Simulation summary

[r²SCAN+rVV10] AgNb₄P₂S₂₀ (space group No. 15): saturation magnetization = 0.019 T, spin polarization at the Fermi level = -99 %
[r²SCAN] CaCu₄As₂ (space group No. 166): ħω_p = 3.18 eV, Fermi velocity v_F (rms) = 5.88 ×10⁵ m/s, figure of merit ρ_0λ = 29.4 ×10⁻¹⁶ Ω m², lowest plasma frequency ω_p = 2.95 eV, maximum plasma frequency = 3.29 eV, ρ × λ (best axis) = 27.5 ×10⁻¹⁶ Ω m²